| Crystal | Symmetry | Case | Theory | Remark | Result |
|---|---|---|---|---|---|
| GdBe3As3 | R-3, No. 148 | - | r2SCAN | - | energy above hull 0.0 meV/atom; cohesive energy 4.07 eV/atom; density 5.35 g/cm³ |
| Pb12Ta9O20F29 | I4/m, No. 87 | - | r2SCAN | - | electron density of states mass 5.6 m_e; effective density of conduction states at 300 K 3.3e+20 per cm³; distance to the next conduction band 0.00 eV; hole mass 5.5 m_e; hole density of states mass 7.5 m_e; effective density of valence states at 300 K 5.2e+20 per cm³ |
| Sr3Ge2B6O16 | P-1, No. 2 | holes | HSE06 + SOC | The holes are so heavy that they may hop rather than move in bands, which the calculation assumes | Seebeck coefficient at 900 K (doping 1e+18 per cm³) 829 μV/K; Seebeck coefficient at 900 K (doping 1e+19 per cm³) 631 μV/K; Seebeck coefficient at 900 K (doping 1e+20 per cm³) 432 μV/K; Seebeck coefficient at 900 K (doping 1e+21 per cm³) 234 μV/K |
| Ta2Fe3Pt4 | C2/m, No. 12 | - | r2SCAN | - | states at the Fermi level per eV per atom of its element (Ta 5d) 0.62; states at the Fermi level per eV per atom of its element (Fe 3d) 0.67; states at the Fermi level per eV per atom of its element (Pt 5d) 0.22 |
| Na2FeGeF6 | P1, No. 1 | - | HSE06 | - | computed least direct gap 3.89 eV |
| Sc8Ga2Si | C2/m, No. 12 | - | r2SCAN | - | states at the Fermi level 0.65 per eV per atom |
| Ni8SnAs2 | P-1, No. 2 | - | r2SCAN | - | resistivity times mean free path along worst axis 23.3 ×10⁻¹⁶ Ω m² |
| PrRhGe3 | I4mm | - | HSE06 | - | undoped Seebeck coefficient with scattering by density of states (300 K) 3 μV/K; undoped Seebeck coefficient with scattering by density of states (600 K) 1 μV/K; undoped Seebeck coefficient with scattering by density of states (900 K) 1 μV/K |
| Mg2FeI6 | C2/m | - | r2SCAN+U+rVV10 | - | electron density of states mass 14 m_e; effective density of conduction states at 300 K 1.3e+21 per cm³; distance to the next conduction band of its spin 0.25 eV; hole mass 2.2 m_e; hole mass within layers 2.0 m_e; hole density of states mass 4.2 m_e |
| Rb2VIBr5 | Imm2 | - | r2SCAN+U+rVV10 | - | field gradient Vzz (V) 8.28 ×10²¹ V/m²; field gradient's asymmetry (V) 0.14; quadrupole coupling size (V) 10.4 MHz; highest NQR line (V) 2.23 MHz; field gradient Vzz (I) 41.8 ×10²¹ V/m²; field gradient's asymmetry (I) 0.16 |
| MoRuHg | I4mm, No. 107 | - | PBEsol | - | lowest optical phonon at the zone centre (negative if imaginary) 81.12 cm⁻¹ |
| Zn3FeCr8S16 | R3m, No. 160 | evaluated at temperature T = 600 K | r2SCAN | - | cubic forces at classical thermal displacements percent of harmonic 24; four phonon percent of heat carrying phonons scattering 16; tunnelling percent of conductivity 7 |